Formula	Symmetry	expt.	Functional	Result
Ho2(C2O4)(HPO3)2·4H2O	P-1, #2	-	r2SCAN shifted to the HSE06 gap	refractive index at 589 nm (at 46° from b) 1.56; refractive index at 589 nm (at 44° from b) 1.62; refractive index at 589 nm (at 34° from c) 1.67
C5H5NO5S	P212121	-	r2SCAN+rVV10 shifted to the HSE06 gap	refractive index at 589 nm (along a) 1.62; refractive index at 589 nm (along b) 1.71; refractive index at 589 nm (along c) 1.60
Tl2SeBr4Cl2	I4/mmm, #139	-	r2SCAN+rVV10 shifted to the HSE06 gap	refractive index at 589 nm (across c) 2.90; refractive index at 589 nm (along c) 2.58
NaYO2	C2/c, #15	-	r2SCAN shifted to the HSE06 gap	refractive index at 589 nm (nearly perpendicular to the bc plane) 1.81; refractive index at 589 nm (along b) 1.85; refractive index at 589 nm (at 9° from c) 1.87
Tl3ThCl7	Cm, #8	-	r2SCAN shifted to the HSE06 gap+SOC	refractive index at 589 nm (along b) 2.01; refractive index at 589 nm (at 22° from a) 2.03; refractive index at 589 nm (at 42° from c) 2.04
Li2(OH)At	Pnma, #62	-	r2SCAN shifted to the HSE06 gap+SOC	refractive index at 589 nm (along a) 1.83; refractive index at 589 nm (along b) 1.83; refractive index at 589 nm (along c) 1.89
MnSb4SeS6	C2/m	-	r2SCAN+rVV10 shifted to the HSE06 gap	refractive index at 589 nm (along b) 4.16; refractive index at 589 nm (at 10° from c) 3.77; refractive index at 589 nm (at 26° from a) 4.53
Rb2Li2ThO4	C2/m, #12	-	r2SCAN shifted to the HSE06 gap	refractive index at 589 nm (nearly perpendicular to the ab plane) 1.78; refractive index at 589 nm (at 8° from a) 1.81; refractive index at 589 nm (along b) 1.83
CoMnFeO4	P4122, #91	-	r2SCAN+U shifted to the HSE06 gap	refractive index at 589 nm (across c) 2.43; refractive index at 589 nm (along c) 2.16
RbUF5	P21/c, #14	RbUF5 (phase not stated): refractive index 1.527 (greatest principal value)	r2SCAN+U shifted to the HSE06 gap	refractive index at 589 nm (nearly perpendicular to the ab plane) 1.55; refractive index at 589 nm (at 6° from a) 1.56; refractive index at 589 nm (along b) 1.59
Ca2(Se2O5)(SeO3)	P-1, #2	-	r2SCAN shifted to the HSE06 gap	refractive index at 589 nm (at 35° from b) 1.80; refractive index at 589 nm (at 28° from a) 1.83; refractive index at 589 nm (at 50° from c) 1.95
C8H8BrClO	P21/c, #14	-	r2SCAN+rVV10 shifted to the HSE06 gap	refractive index at 589 nm (at 42° from c) 1.67; refractive index at 589 nm (along b) 1.75; refractive index at 589 nm (at 48° from a) 1.94
Ba4SrAu2O8	I4/mmm, #139	-	r2SCAN shifted to the HSE06 gap	refractive index at 589 nm (across c) 2.25; refractive index at 589 nm (along c) 2.00
Rb3SrPu2O9	Cm	-	r2SCAN shifted to the HSE06 gap	refractive index at 589 nm (at 29° from a) 2.18; refractive index at 589 nm (along b) 2.25; refractive index at 589 nm (at 29° from c) 2.25
CaMgSnAs2	Cmc21, #36	-	r2SCAN+rVV10 shifted to the HSE06 gap	refractive index at 589 nm (along a) 4.17; refractive index at 589 nm (along b) 4.01; refractive index at 589 nm (along c) 3.85
Sr3La2PuN6	C2/m, #12	-	r2SCAN shifted to the HSE06 gap	refractive index at 589 nm (at 13° from c) 2.73; refractive index at 589 nm (along b) 2.98; refractive index at 589 nm (at 33° from a) 3.14
triplite-type Co2(PO4)F	C2/c	-	r2SCAN+U shifted to the HSE06 gap	refractive index at 589 nm (along b) 1.72; refractive index at 589 nm (at 10° from a) 1.72; refractive index at 589 nm (at 19° from c) 1.73
Ca2SiO4	P21/m, #11	Ca2SiO4 (α, P63/mmc): refractive index 1.724 (at 589 nm, in the basal plane)	r2SCAN shifted to the HSE06 gap	refractive index at 589 nm (at 56° from c) 1.70; refractive index at 589 nm (along b) 1.72; refractive index at 589 nm (at 30° from a) 1.73
CrBr2F2	Cmmm, #65	-	r2SCAN+U+rVV10 shifted to the HSE06 gap	refractive index at 589 nm (along a) 1.70; refractive index at 589 nm (along b) 2.28; refractive index at 589 nm (along c) 0.45
CoSc7I12	R-3, #148	-	r2SCAN+rVV10 shifted to the HSE06 gap	refractive index at 589 nm (across c) 2.52; refractive index at 589 nm (along c) 2.02
LaScO2Se	Cmcm	-	r2SCAN shifted to the HSE06 gap	refractive index at 589 nm (along a) 2.64; refractive index at 589 nm (along b) 2.36; refractive index at 589 nm (along c) 2.65
C4H7N3O4S	P21/c	-	r2SCAN+rVV10 shifted to the HSE06 gap	refractive index at 589 nm (at 24° from a) 1.67; refractive index at 589 nm (along b) 1.74; refractive index at 589 nm (at 47° from c) 1.83
RaFeN3	Cmcm	-	r2SCAN shifted to the HSE06 gap	refractive index at 589 nm (along a) 4.53; refractive index at 589 nm (along b) 3.01; refractive index at 589 nm (along c) 3.35
CsUNbO6	P21/c	-	r2SCAN shifted to the HSE06 gap+SOC	refractive index at 589 nm (along b) 1.84; refractive index at 589 nm (nearly perpendicular to the ab plane) 1.86; refractive index at 589 nm (at 4° from a) 1.91